DFT results

When Rb5Na7Lu4F24 (space group P1) is calculated with r2SCAN meta-GGA, the unit-cell volume is 636.0 Å³ and the number of formula units Z is 1.

When Y₆PSb₅ (space group #12) is calculated with PET-OMat-S (machine-learned potential), the unit cell volume (Z = 2) is 686.6 Å³ and the volume per atom is 28.61 Å³.

We ran PET-MAD-S 1.6 (machine-learned potential) on Cu2Zn (space group Cmcm) and found that its volume of the conventional unit cell (Z = 4) is 145.5 Å³.

When Ge₂MgSe₂Te (space group #71) is calculated with HSE06 hybrid DFT, the unit cell volume is 280.6 Å³ and the number of atoms in the cell is 12.

We ran HSE06 hybrid DFT on Sc₂S (space group #164) and found that its unit-cell volume (Z = 1) is 61.92 Å³.

We ran GGA-PBEsol on Pt₆ZnSn (space group #123) and found that its conventional cell volume is 122.9 Å³ and its number of atoms in the cell is 8.

When WGe (space group #198) is calculated with r2SCAN meta-GGA, the cell volume V is 122.8 Å³, the number of formula units Z is 4 and the volume per atom is 15.35 Å³.

We ran AM05 on AgAuSn (space group #216) and found that its unit cell volume is 259.8 Å³ and its number of atoms in the cell is 12.

We ran r2SCAN+rVV10 on ScMoSbO₆ (space group #4) and found that its unit cell volume (36 atoms) is 413.6 Å³.

When Co5RuGe2Si (space group Amm2) is calculated with HSE06 hybrid DFT (remark: doubtful: it relaxed to a cell whose proportions differ from the given one's by over 8%), the unit cell volume is 230.2 Å³ and the number of atoms in the cell is 18.

When BaZnP₂O₇ (space group #2) is calculated with r2SCAN meta-GGA, the unit cell volume is 288.4 Å³ and the number of formula units Z is 2.

When Nb₆NiZn (space group #200) is calculated with GGA-PBEsol, the cell volume (8 atoms) is 129.5 Å³.

When Sr2ZnTeO6 (space group C2/m) is calculated with HSE06 hybrid DFT, the volume of the unit cell (20 atoms) is 251.6 Å³ and the volume per atom is 12.58 Å³.

We ran GGA-PBE on vacancy-ordered double perovskite Rb₂PdCl₆ (space group #225) and found that its unit cell volume (Z = 4) is 1063 Å³.

We ran r2SCAN+rVV10 on EuZnGe (space group #194) and found that its unit cell volume is 133.7 Å³, its number of formula units Z is 2 and its volume per atom is 22.28 Å³.

We ran PET-OMAD-S (machine-learned potential) on InB₄PSb₂As₂ (space group #1) and found that its unit cell volume is 169.1 Å³, its number of atoms in the cell is 10 and its volume per atom is 16.91 Å³.

When CaAgSeI (space group R-3m) is calculated with r2SCAN+rVV10, the unit cell volume (hexagonal axes, 24 atoms) is 694.8 Å³ and the volume per atom is 28.95 Å³.

We ran r2SCAN meta-GGA on CSi₃ (space group #12) and found that its unit cell volume is 236.5 Å³ and its number of formula units Z is 4.

We ran rigid-ion Morse (force field) on anatase-type ZrO₂ and found that its conventional cell volume is 171.0 Å³ and its number of atoms in the cell is 12.

We ran PET-OMat-S (machine-learned potential) on NiCo2S4 (space group Fd-3m) and found that its unit-cell volume (56 atoms) is 814.5 Å³.

When CrZrWN₃ (space group #156) is calculated with TM, the cell volume V is 61.09 Å³ and the number of formula units Z is 1.

When BiTe (space group #166) is calculated with GGA-PBEsol, the unit cell volume (hexagonal axes) is 191.6 Å³ and the number of atoms in the cell is 6.

We ran PW91 on alpha-Sn (space group Fd-3m) and found that its cell volume V is 291.3 Å³ and its number of atoms in the cell is 8.

We ran optB88-vdW on YNbN₂ (space group #194) and found that its unit cell volume is 98.97 Å³ and its number of atoms in the cell is 8.